r²SCAN run on CmPO4 in P2_1/c finished: total magnetic moment = 0.00 μB per formula unit